Calculations on Pt9CoHf2 (space group P4/mmm) with r²SCAN yield an energy above the convex hull of 3 meV/atom, an energy of cohesion of 6.52 eV per atom, a Fermi-level density of states of 0.54 per eV per atom, a bare Sommerfeld coefficient of 15.4 mJ/(mol K²), a density of 19.28 g/cc and a heat of formation with spin-orbit effects included of -0.785 eV per atom.
With r²SCAN, we obtain for Ga6CuRu5 (space group Immm) an energy above the convex hull of 0.0 meV/atom, an energy of cohesion of 4.71 eV per atom, a Fermi-level density of states of 0.34 per eV per atom, a bare Sommerfeld coefficient of 9.7 mJ/(mol K²) and a density of 10.17 g/cc.